half-Heusler HfPdSn was studied in r2SCAN shifted to the HSE06 gap, where its refractive index at long wavelengths equals 4.08, its electronic permittivity equals 16.7, its refractive index at 589 nm equals 5.17, its onset of direct absorption at 1 per μm equals 1.76 eV, its calculated onset above band gap equals 1.19 eV and its onset of direct absorption at 10 per μm equals 1.86 eV.
C12H11BrN2O2S in No. 2 was studied in r2SCAN+rVV10, where its field gradient Vzz (S) equals 17.4 ×10²¹ V/m², its field gradient's asymmetry (S) equals 0.59, its quadrupole coupling size (S) equals 29.3 MHz, its highest NQR line (S) equals 15.5 MHz, its field gradient Vzz (Br) equals 6.03 ×10²¹ V/m² and its field gradient's asymmetry (Br) equals 0.43.
SnN2Se2 in No. 12 was studied in hybrid DFT (HSE06), where its electronic permittivity equals 5.19, its refractive index equals 2.28, its birefringence equals 0.804, its reflectance below the gap equals 0.152 and its electronic polarisability equals 17.1 Å³ per formula unit.
Within DFT (r2SCAN), CaWO4 in No. 13 (at T = 300 K) is found to have a frequency below which heat is carried (50%) of 64 cm-1 and a frequency below which heat is carried (90%) of 318 cm-1.
Within DFT (r2SCAN), the (1 0 0) face of Y4AlSe3 in No. 139 (remark: on (100), next to Al and Y) is found to have a barrier to splitting adsorbed N2 in r2SCAN of 0.79 eV.
HfVTi2N4 in Pmm2 was studied in DFT (r2SCAN), where its calculated band gap equals 0.00 eV.
Within DFT (r2SCAN), Ba2Cu2SeSF2 in P4mm is found to have an energy above hull of 3 meV/atom, a cohesive energy of 4.65 eV/atom and a density of 5.80 g/cm³.
Bi4SnS7 in No. 11 was studied in r2SCAN shifted to the HSE06 gap+SOC, where its calculated onset above band gap equals 0.29 eV, its onset of direct absorption at 10 per μm equals 1.85 eV, its direct absorption at 589 nm equals 20 per μm and its efficiency of an ideal solar cell 0.5 μm thick by direct absorption equals 20.5 %.
ordered Ta0.25Nb0.75Mo2 in No. 71 was studied in DFT (r2SCAN), where its resistivity times mean free path along worst axis equals 10.1 ×10⁻¹⁶ Ω m².
Within isotropic Eliashberg theory in PBEsol, LaPdSi3 in No. 107 is found to have a superconducting temperature by isotropic Eliashberg theory of 0.3 K. Measurements on it find a superconducting temperature of 2.6 K (BaNiSn3 type).
Within PET-OMat-S+D3(BJ) (machine-learned potential), tin incorporated on the zirconium sublattice (site 1 of 2) in ordered Ba0.25Sr0.75ZrO3 in No. 6 (1 out of 8) is found to have a substitution energy of 5.10 eV.
Sr2DyNbO6 in P21/c was studied in hybrid DFT (HSE06) (remark: 4f levels left out), where its calculated least direct gap equals 4.92 eV.